Computed values

V2Ni5Pd [I4/mmm]
functional: DFT-r2SCAN
remark: another spin order may be lower
total magnetic moment: 2.24 μB per formula unit

Zn3SnO5 [Pmc21]
functional: r²SCAN+rVV10
total magnetic moment: 0.00 μB per formula unit